First-principles data

Within r²SCAN, trigonal SrVTeO₆ (space group P312, trigonal) is found to have an abs(C$_{Q}$) for O of 5.33 MHz and a highest zero-field quadrupole resonance frequency of the O nuclei of 1.55 MHz.
Within r²SCAN+rVV10 shifted to the HSE06 gap, monoclinic Sr$_{4}$Te$_{3}$Se (space group P2/c, no. 13) is found to have a RI (long-wavelength limit) of 2.30, a high-frequency dielectric constant ε$_{∞}$ of 5.29, a refractive index at 589 nm of 2.46, a long-wavelength Δn of 0.002, a double refraction for 589 nm light of 0.001 and a photon energy hν at the 1 per micron onset of direct absorption of 3.21 eV.
NbCoRuZn (space group F-43m) was studied in r²SCAN with spin–orbit coupling, where its m$_{L}$(Ru) with spins along the c direction equals 0.002 μB.
Holes in tetragonal LaYCu$_{2}$O$_{2}$Se$_{2}$ (space group P4mm, no. 99) was studied in HSE06 with spin–orbit coupling, where its maximum power factor divided by relaxation time at 300 K with a Seebeck coefficient magnitude of at least 100 μV/K equals 7.3 ×10¹⁰ W/(m K² s).
Within r²SCAN+rVV10, triclinic NbI$_{2}$Br$_{2}$Cl (space group P$\bar{1}$, no. 2) is found to have an abs(C$_{Q}$) for Cl of 13.4 MHz and a highest zero-field quadrupole resonance frequency of the Cl nuclei of 6.68 MHz.
Within r²SCAN+rVV10, tetragonal Cs$_{2}$TlSn$_{2}$Br$_{7}$ (space group I4/mmm, no. 139) is found to have a Cs 5p orbital occupancy per atom of 6.0, a barycentre of the filled part of the Cs 5p band referenced to the valence band edge E$_{v}$ of -9.07 eV, a Tl 6s orbital occupancy per atom of 2.0, a barycentre of the filled part of the Tl 6s band referenced to the valence band edge E$_{v}$ of -6.20 eV, a Tl 6p orbital occupancy per atom of 0.6 and a Sn 5s orbital occupancy per atom of 1.9.
Within r²SCAN, neutral Va$_{N}$ in beta-TaON (N-rich chemical potentials) is found to have a ΔE$_{f}$ of 3.04 eV.
Within r²SCAN+rVV10, orthorhombic Ba$_{3}$GaS$_{4}$Br (space group Pnma, no. 62) is found to have a conduction-band effective mass along c of 0.63 m_e, an electron effective mass along b of 0.66 m_e and an effective electron mass in the a direction of 0.70 m_e.
Within r²SCAN+U, cubic Rb$_{2}$NaMoF$_{6}$ (space group Fm$\bar{3}$m, no. 225) (remark: without LO-TO splitting) is found to have a highest phonon wavenumber at q = 0 (without LO–TO splitting) of 536 1/cm.
A dilute Hf solute in cubic TiW$_{7}$ (space group Im$\bar{3}$m, no. 229) was studied in r²SCAN (remark: it replaces Ti; with a chemical potential of -0.34 eV for the replaced atom), where its impurity solution energy relative to its pure element equals 0.29 eV.
Within r²SCAN, tetragonal Ni$_{12}$Al$_{3}$Sb (space group P4/mmm, no. 123) is found to have a Fermi-level density of states g(E$_{F}$) in the presence of SOC of 0.53 per eV per atom.
monoclinic Li$_{2}$Pb$_{3}$HfS$_{6}$ (space group C2/m, no. 12) was studied in r²SCAN, where its CBM effective mass equals 0.83 m_e.
trigonal RhIr$_{2}$ (space group P$\bar{3}$m1, no. 164) was studied in GGA-PBEsol, where its volume per atom equals 13.9 A^3/atom.
triclinic CuAl$_{7}$ (space group P$\bar{1}$, no. 2) was studied in GGA-PBEsol, where its volume per atom equals 15.5 A^3/atom.
Within r²SCAN+rVV10, tetragonal Fr₃MnH₅ (space group I4/mcm, tetragonal) is found to have a modulus of the Mn atomic spin moment with SO coupling of 3.43 μB.
Within MACE-MPA-0+D3(BJ) (machine-learned potential), triclinic Ga$_{14}$Se$_{7}$Bi$_{2}$Te$_{12}$ (space group P1, no. 1) (distant pair) is found to have a pair association energy (negative favors association) of 0.058 eV.